Simulation summary

Within LDA, hexagonal GaTe (P63/mmc) is found to have a D(E) averaged from about 0.2 eV below to about 0.2 eV above E$_F$ of 0.017 states/eV per atom.
Y$_5$Ni$_2$Ga (I4/mcm, No. 140) was studied in r2SCAN, where its net magnetic moment μ equals 0.05 μ_B/atom.
Within r2SCAN, Ti$_3$Pt in contact with ZnSe(110) is found to have an energy per unit interface area of 0.09 J/m2.
Within r2SCAN, TiCrAl6 (P4/mmm) is found to have an unscreened Drude plasma frequency ħω_p of 4.30 eV, a minimum unscreened plasma energy over polarizations of 4.12 eV, an energy of the lowest plasmon mode of 16.77 eV, a solar energy absorption of an opaque layer of 41 %, a T$_{vis}$ of a 10 nm film of 16 % and a width of the energy range where the principal components of Re ε differ in sign of 0.00 eV.